crystal	symmetry	method	reflectivity at 450 nm [%]	reflectivity at 550 nm [%]	reflectivity at 633 nm [%]	reflectivity at 650 nm [%]
tetragonal Sc5Ru4Au	P4/mmm, No. 123	r²SCAN	42	43	41	42
Ca3Pt2In3	P-62m	r²SCAN	53	57	62	64
rhombohedral W7Co6	R-3m, No. 166	r²SCAN	58	58	61	61
Zr6RhAu	Pm-3	r²SCAN	61	69	67	66
tetragonal MnPd4Au4	I4/mmm, No. 139	r²SCAN	54	55	58	58
GdP	Fm-3m	r²SCAN	35	34	37	37
Ti4SiP	P4/mcc	r²SCAN	51	53	54	55
tetragonal Nb5W4Rh	P4/mmm, No. 123	r²SCAN	55	58	65	66
tetragonal TiV5Au2	P-4m2, No. 115	r²SCAN	57	61	62	62
Fe4Ni	Fmmm	r²SCAN	52	54	56	56
monoclinic Pt3Ag7	C2/m, No. 12	r²SCAN	52	58	63	64
monoclinic LaIn2SnTe4	P2/m, No. 10	r2SCAN+rVV10	49	47	48	48